Computed values

Formula & Theory & Result \\
\hline
F-43m InSb(110) on F-43m SiGe(110) & r²SCAN+rVV10 & separation work 1.30 J/m²; shortest distance across the interface 2.56 Å; interface dipole -0.693 eV \\
Pt (110) (Fm$\bar{3}$m)/MnPt (110) (P4/mmm) interface, fit 3 & r²SCAN+rVV10 & separation work 3.89 J/m²; shortest distance across the interface 2.36 Å; contact potential 0.870 eV \\